DFT results

## A15 V3Ge (Pm-3n), +2.4% uniaxial strain along [110], other dimensions held
HSE06 results
calculated band gap: 0.00 eV
experiment: unstrained V3Ge (A15, Pm-3n): band gap = 0 eV (a metal, no gap)

## YAlB2O6 (R-3, No. 148)
MACE-MPA-0+D3(BJ) (machine-learned potential) results
Voigt–Reuss–Hill shear modulus: 81.18 GPa
Hill Young's modulus EH: 210.7 GPa
elastic tensor component C11: 369.6 GPa
elastic tensor component C12: 129.2 GPa
elastic tensor component C13: 101.2 GPa
elastic tensor component C33: 219.3 GPa